Simulation summary

formula  symmetry  system  method  remark  result
Sc₃RuC₄ contact on diamond(111)  -  -  r²SCAN with HSE06 band edges  this method failed its lab check  electron barrier 4.31 eV; hole barrier 0.99 eV
MoS₆Ta₂  No. 12  -  r²SCAN+rVV10  -  mean Bader charge (Ta) 2.04 e; mean Bader charge (Mo) 1.18 e; mean Bader charge (S) -0.88 e
Al₂PSb  No. 115  -  r²SCAN+rVV10 and r²SCAN  -  strongest infrared line 389 cm-1; strongest infrared line's intensity 975 km/mol; total infrared intensity 1562 km/mol; highest polar longitudinal frequency 426 cm-1
ordered SnSe₀.₅S₁.₅  No. 6  -  r²SCAN+rVV10  -  electron mass within layers 0.42 m_e; electron density of states mass 1.3 m_e; effective density of conduction states at 300 K 3.9e+19 per cm³; distance to the next conduction band 0.08 eV; hole mass 0.76 m_e; hole mass within layers 0.57 m_e
TaVO₅(100) deposited on AlInN₂(110) [wurtzite (10-10)]  -  -  r²SCAN+rVV10  -  work of separation 0.77 J/m²; shortest distance across 1.84 Å; interface dipole 0.85 eV
Fe₃GeMn₂  No. 194  double counting: fixed, bands: r2scan, kelvin: 600  r²SCAN+DMFT at 600 K with a fixed double counting  -  magnetic ions' share of the states at the poorer edge of the gap by DMFT, taken as 0 if there is no gap or a wide band sets it 0.00 %; mean lasting moment of the Mn atoms by DMFT 3.45 μB
Mo₂NiPd₈  No. 12  -  r²SCAN  -  calculated band gap 0.00 eV
ordered Sr₀.₂Ca₀.₈O  No. 12  -  PBEsol+D3(BJ)  doubtful  mean electron effective mass 0.54 electron masses
Ge₃S₂Se  No. 11  (0 0 1) face, top layer Se, then Ge, from the bulk band edges  HSE  -  surface ionization energy 5.06 eV
BeO₃Sn  No. 167  (112̄6) face  r²SCAN  -  surface energy 1.62 J/m²
F₄FeRb  No. 57  -  r²SCAN+U and HSE06  -  strongest infrared line 564 cm-1; strongest infrared line's intensity 416 km/mol; total infrared intensity 1766 km/mol; highest polar longitudinal frequency 652 cm-1
BaTi6O12  P-1  -  r²SCAN+U  -  mean Bader basin volume (Ba) 26.3 Å³; mean Bader basin volume (Ti) 7.2 Å³; mean Bader basin volume (O) 13.4 Å³
Ag₃BaF₁₂  No. 167  -  r²SCAN  -  plasma frequency 0.49 eV; rms Fermi velocity 0.48 ×10⁵ m/s; resistivity times mean free path 109 ×10⁻¹⁶ Ω m²; lowest plasma frequency 0.23 eV; highest plasma frequency 0.79 eV; resistivity times mean free path along best axis 45.0 ×10⁻¹⁶ Ω m²
S₄Sn₃  No. 12  interstitial hydrogen atom  the study of a defect (r²SCAN+rVV10, against HSE06's band edges)  -  defect's formation energy in mid-gap, under the growth that favours it 0.47 eV
NiAl(110) in contact with Nb-terminated 211 MAX-structured Nb₂AlC(0001)  -  -  r²SCAN+rVV10  -  work of separation 4.37 J/m²; work of adhesion (at most twice the metal's surface energy) 4.00 J/m²; contact angle 0 degrees; spacing 2.22 Å
Fe₃Ni₄Rh  No. 51  -  r²SCAN+SOC  -  spin magnetisation 1.58 T